* EuGe₃I₈ [P3m1]: r2SCAN+rVV10 Js 0.18 T
* YbFeTeO₆ [P-31c]: r2SCAN+U Js 0.43 T
* MnCoZn2 [I4/mmm]: r2SCAN meta-GGA Js 1.14 T, spin polarization P at the Fermi energy -10 %
* Cs₂LaPuSe₄ [P2/m]: r2SCAN+rVV10 Js 0.21 T
* Cs₂U₂ZrSe₆ [C2/m]: r2SCAN+rVV10 Js 0.19 T, spin polarization P at the Fermi energy 100 %
* Ta₂VCo₉ [P4/mmm]: r2SCAN meta-GGA Js 0.46 T, spin polarization P at the Fermi energy -90 %
* MnPtSbO₆ [Pc]: r2SCAN+U Js 0.47 T
* TlPbVBr6 [P312]: r2SCAN+U+rVV10 Js 0.076 T